First-principles data

PBEsol gives a neutral tellurium-site vacancy (6-fold site) in orthorhombic CsGdZnTe3 (Cmcm) (36-atom simulation cell) a largest shift of a host atom of 0.656 Å. r2SCAN predicts that the (0001) surface of hexagonal Pd2HfGa (P63/mmc) has a surface energy of 1.9 J/m². r2SCAN predicts that orthorhombic Hf3Ga5 (Cmcm) has a resistivity times mean free path along worst axis of 24.1 ×10⁻¹⁶ Ω m². r2SCAN gives K4HClBr2 (P2/m) (+2.25% biaxial strain in the (001) plane) a lowest optical phonon at the zone centre (negative if imaginary) of 45.95 cm⁻¹, a mean electronic relative permittivity of 2.411 and a long-wavelength refractive index (mean over directions) of 1.553. r2SCAN gives rhombohedral copper aluminum diselenide (R3m) a mean phonon frequency of 177 cm-1, a Debye temperature of the mean phonon frequency of 340 K, a widest phonon gap of 85 cm-1, a zero point energy of 33.0 meV/atom and an isochoric specific heat at 298 K of 0.371 J/(g K). r2SCAN predicts that rhombohedral Na4Y3ScO8 (R-3m) has a mean Bader charge (Na) of 0.86 e, a mean Bader charge (Y) of 2.14 e, a mean Bader charge (Sc) of 2.06 e and a mean Bader charge (O) of -1.49 e. r2SCAN gives orthorhombic La4Cu3Al (Pmm2) an electrons per atom (filled shells, La 5d) of 2.3, a band centre from the Fermi level (filled shells, La 5d) of -1.59 eV, an electrons per atom (filled shells, La 4f) of 0.1, a band centre from the Fermi level (filled shells, La 4f) of -1.30 eV, an electrons per atom (filled shells, Cu 3d) of 9.7 and a band centre from the Fermi level (filled shells, Cu 3d) of -3.22 eV. r2SCAN + spin-orbit coupling gives conduction-band electrons in rhombohedral Cs4CaMg3F12 (R-3m) a Seebeck coefficient at 300 K (doping 1e+18 per cm³) of -393 μV/K, a Seebeck coefficient at 300 K (doping 1e+19 per cm³) of -203 μV/K and a Seebeck coefficient at 300 K (doping 1e+20 per cm³) of -63 μV/K. r2SCAN+U shifted to the HSE06 gap gives trigonal MnGeTeO6 (P-31c) a refractive index at long wavelengths of 1.91, an electronic permittivity of 3.64, a refractive index at 589 nm of 1.94, a birefringence at long wavelengths of 0.068, a birefringence at 589 nm of 0.070 and a Abbe number of 36. BLYP gives monoclinic Li3PTeSe3 (Cm) a volume of 26 Å³ per atom. r2SCAN predicts that tetragonal Ca10Sn6F (I-42m) has a reflectance (450 nm) of 51 %, a reflectance (550 nm) of 53 %, a reflectance (633 nm) of 49 % and a reflectance (650 nm) of 48 %. HSE06 predicts that the inner-shell 1s electrons of O atoms in tetragonal TiSnO4 (I41md) has a binding energy from the valence band top of 526.77 eV. r2SCAN gives the (011) surface of orthorhombic calcium thiogallate (Fddd) (S-terminated, with 3 S beneath, from the bulk band edges) a surface electron affinity of 4.0 eV. r2SCAN predicts that AgZn7Al12 (R-3) (remark: metallic, and in good metals electrons carry most of the heat) has a bulk over shear modulus of 12.6, a longitudinal sound speed of 4.38 km/s, a transverse sound speed of 1.17 km/s, a mean sound speed of 1.34 km/s, a Debye temperature of 157 K and a minimum lattice thermal conductivity of 0.58 W/(m K). r2SCAN with HSE06 band edges predicts that a phosphorus-site vacancy in rhombohedral YZnPO (R-3m) has a transition level above valence band (-2/-3) of 1.41 eV and a transition level below conduction band (-2/-3) of 0.63 eV. r2SCAN+rVV10 gives hexagonal TaB2(10-11)/hexagonal SrCuAs(10-10), lattice match 3 a shortest distance across of 1.95 Å and an interface dipole of 0.876 eV. r2SCAN predicts that NiPt6Sb (Fmmm) has a field gradient Vzz (Ni) of 4.09 ×10²¹ V/m², a quadrupole coupling size (Ni) of 16.0 MHz, a highest NQR line (Ni) of 8.80 MHz, a field gradient Vzz (Sb) of 6.78 ×10²¹ V/m² and a field gradient's asymmetry (Sb) of 0.35. r2SCAN+rVV10 gives monoclinic Ag2PdBr8 (C2/m) a nearest neighbours (Br–Br) of 2.42 Å, a nearest neighbours (Pd–Br) of 2.49 Å and a nearest neighbours (Ag–Br) of 2.59 Å. r2SCAN gives monoclinic BaCu2Sb2 (C2/m) a mean Bader basin volume (Ba) of 26.7 Å³, a mean Bader basin volume (Cu) of 16.1 Å³ and a mean Bader basin volume (Sb) of 30.7 Å³. r2SCAN predicts that tetragonal Ba2In4Ga3Bi (P-4m2) has an interband ε2 (0.5 eV) of 44, an interband ε2 (0.75 eV) of 48, an interband ε2 (1 eV) of 30, an interband ε2 (1.25 eV) of 27, an interband ε2 (1.5 eV) of 30 and an interband ε2 (2 eV) of 24. r2SCAN predicts that pyrite-type rhodium diselenide has a formation energy of -0.5 eV per atom. r2SCAN + spin-orbit coupling predicts that p-type conduction in rhombohedral MgHgSeS (R3m) (remark: The undoped crystal's own electrons and holes change the coefficient by 10 μV/K or more up to 10¹⁸ per cm³ at 900 K, and the second set's often at heavier doping and lower temperature too. Those values hang on the gap, and on giving electrons and holes the same relaxation time. r2SCAN usually makes a gap too narrow. HSE06 gives these bands a gap of 1.12 eV) has a highest power factor over relaxation time (300 K) of 6.6 ×10¹⁰ W/(m K² s), a highest power factor over relaxation time (600 K) of 21 ×10¹⁰ W/(m K² s) and a highest power factor over relaxation time (900 K) of 36 ×10¹⁰ W/(m K² s). r2SCAN+U gives monoclinic ZnGe2VO6 (P21/c) an energy above hull of 76 meV/atom and a density of 5.04 g/cm³. r2SCAN gives tetragonal Ta5RhIr4 (P4/mmm) a unscreened plasma energy of free electrons of 7.20 eV, a least unscreened plasma energy over polarisations of 6.57 eV, a lowest plasmon of 14.58 eV, a sunlight absorbed by an opaque piece of 39 %, a daylight through a 10 nm film of 19 % and a width of hyperbolic range of 0.00 eV.